First-principles data

Crystal	Space group	Case	Functional	Remark	Result
B1 BaO	-	La atom occupying a Ba lattice site	HSE06	-	(+1/0) donor level above the valence band 3.32 eV; (+1/0) donor level below the conduction band 0.00 eV
monoclinic Mg₂CdSe₃	Cc	vacant Mg site, 4a site at (0, 0.08, 0)	HSE06	further charges may be stable	(+2/0) transition level above the valence band 0.87 eV; (+2/0) transition level below the conduction band 2.02 eV; (0/-2) transition level above the valence band 1.31 eV; (0/-2) transition level below the conduction band 1.58 eV
cubic ordered Ga₀.₈₇₅Al₀.₁₂₅P	F4̄3m	C atom occupying a P lattice site, crystallographic site 16e, x/a = 0.38, y/b = 0.38, z/c = 0.38	r²SCAN with HSE06 band edges	-	(0/-1) acceptor level above the valence band 0.07 eV; (0/-1) acceptor level below the conduction band 2.20 eV
rock-salt BaS	Fm-3m	O on S's site	DD-RSH-CAM	further charges may be stable	(+2/0) transition level above the valence band 1.23 eV; (+2/0) transition level below the conduction band 2.66 eV